Formula & Symmetry & Method & Result \\
\hline
SrIrGaSn & R3m & r2SCAN & interband ε2 (0.5 eV) 5.5; interband ε2 (0.75 eV) 9.1; interband ε2 (1 eV) 21; interband ε2 (1.25 eV) 28; interband ε2 (1.5 eV) 25; interband ε2 (2 eV) 11 \\
V$_{2}$Ni$_{6}$Pt & C2/m & r2SCAN & interband ε2 (3 eV) 18; interband ε2 (5 eV) 5.7 \\